Simulation summary

When Mn3Ti(PO4)4 (space group Pm) is calculated with r2SCAN+U, the G-modulus is 40.4 GPa, the tensile modulus is 94.3 GPa, the Poisson's ratio is 0.17, the ρ_calc is 3.46 g cm⁻³, the B is 46.6 GPa and the universal anisotropy index (5G_V/G_R + K_V/K_R − 6) is 1.1.
When a thin film exposing the (110) face of Co1 Ga1 Sc2 (about 9 Å thick, with Cu for the outermost Ga) is calculated with PBEsol, the density of electronic states g(E) within roughly 0.2 eV on either side of the Fermi level is 0.893 states/eV per atom.
We ran r²SCAN on a-Ca0.7Zr0.3 (remark: a learned potential made the glass; the alloy has partly unmixed; not converged) and found that its absolute Seebeck coefficient at room temperature is 5.5 μV/K.
When ordered SiS1.5Se0.5 (space group P1, triclinic) (P1 order) is calculated with HSE06+D3, the calculated VBM–CBM gap is 3.73 eV.
We ran r²SCAN on Al1 As1 B3 P3 (space group Pm, monoclinic) (remark: without LO-TO splitting) and found that its highest-frequency Γ mode without LO–TO splitting is 764 cm⁻¹.
We ran r²SCAN on the (111) antiperovskite Co3PdN surface and found that its workfunction is 5.18 eV.
We ran r²SCAN on Co1 Cu1 Hf1 Ni1 (space group Pmmm, orthorhombic) and found that its E_form is -0.21 eV/atom.
When Nb3 V1 (space group Cmcm, orthorhombic) (-1% uniaxial strain along [001]) is calculated with r²SCAN, the lattice constant a is 8.973 angstrom, the b-axis length is 9.321 angstrom, the cell parameter along the c axis is 3.216 angstrom, the ρ_calc is 8.139 g cm⁻³, the avg. NN distance r_NN is 2.735 angstrom and the minimum distance from V to its nearest neighbors is 2.709 angstrom.
We ran r2SCAN+rVV10 on non-crystalline Sb17Se36Te47 and found that its volumetric mass density is 5.463 g cm⁻³, its tensile modulus is 18.095 GPa, its mean number of nearest neighbours is 2.347 and its average bond distance is 2.713 angstrom.
When As1 Na1 Se3 (space group C2/m, monoclinic) is calculated with r²SCAN, the E_form is -0.44 eV/atom.
When KRb2TiCl6 (space group R-3) is calculated with r²SCAN (remark: doubtful), the effective mass of electrons is 5.09 m_0.
We ran r2SCAN+U on Fe1 Na3 O3 (space group P21/c, monoclinic) and found that its VB1–VB2 splitting in the spin channel of the VBM is 0.00 eV.
When Ir1 Sb1 V1 (space group F-43m, cubic) (at 2.5 GPa) is calculated with r²SCAN, the wavenumber of the lowest-lying optical phonon at the Brillouin zone centre (negative if imaginary) is 198.4 cm⁻¹.
When a Pd-on-Pt substitution (PdPt) (next to 10 Pt and 2 Ru) in Pt8 Ru1 (space group I4/mmm, tetragonal) (1 in 24) is calculated with r²SCAN, the density of electronic states g(E) within roughly 0.4 eV on either side of the Fermi level is 1.467 states/eV per atom.
We ran r²SCAN on LaRh6Ga12 (space group R-3m) and found that its first-neighbor distance r(Rh–Ga) is 2.48 angstrom and its first-neighbor distance r(La–Ga) is 3.26 angstrom.
We ran r²SCAN on KGe3TaO9 (space group P-6c2) and found that its ε_∞ is 3.01, its ionic dielectric constant is 6.61, its real part of the refractive index is 1.73, its optical birefringence is 0.085, its normal-incidence reflectance below the band gap is 0.072 and its electronic polarizability volume is 20.7 Å³ per formula unit.
When Cl5 Cs1 In2 Mn1 (space group I4/mcm, tetragonal) is calculated with r2SCAN+U+rVV10 shifted to the HSE06 gap, the refractive index n (λ → ∞) is 1.99, the ε_∞ is 3.97, the real refractive index (589 nm) is 2.08, the long-wavelength refractive-index anisotropy is 0.039, the birefringence at 589 nm is 0.055 and the constringence is 15.
When cubic double perovskite strontium aluminum niobate is calculated with r²SCAN, the F_vib(50 K) is 65 meV atom⁻¹, the F_vib(100 K) is 64 meV atom⁻¹, the F_vib(200 K) is 54 meV atom⁻¹, the F_vib(298 K) is 38 meV atom⁻¹, the F_vib(600 K) is -50 meV atom⁻¹ and the F_vib(1000 K) is -222 meV atom⁻¹.
We ran r²SCAN on Co1 Ge1 Mg1 (space group P4/nmm, tetragonal) and found that its spectral width of the indefinite-permittivity range is 0.00 eV and its average imaginary part of the interband relative permittivity (800–2500 nm) is 21.
We ran r2SCAN+U shifted to the HSE06 gap on Cr2(SO4)3 (space group P21/c) and found that its refractive index n (λ → ∞) is 1.75, its ε_∞ is 3.06, its real refractive index (589 nm) is 1.78, its long-wavelength refractive-index anisotropy is 0.010, its birefringence at 589 nm is 0.012 and its constringence is 38.
We ran r²SCAN on Al3 Am1 Ca1 O7 (space group P21, monoclinic) and found that its hole effective density of states (Nv) at room temperature is 1.4e+21 cm^-3, its VB1–VB2 splitting in the spin channel of the VBM is 0.00 eV and its absolute VBM↑–VBM↓ separation is 2.02 eV.
We ran r2SCAN+U+rVV10 shifted to the HSE06 gap on Cl8 Cs1 K1 Ni2 (space group R-3, rhombohedral) and found that its ordinary index n_o at 589 nm (E ⊥ c) is 1.98 and its refractive index for 589 nm light polarised parallel to the c-axis is 1.97.
When Mg3 Sr1 (space group R-3m, rhombohedral) is calculated with r²SCAN, the real permittivity ε′ at 633 nm is -12 and the ε_2 at 633 nm is 11.
When Ba5 O9 Rh2 (space group P321, trigonal) is calculated with r²SCAN, the net spin moment is 0.12 μB per atom.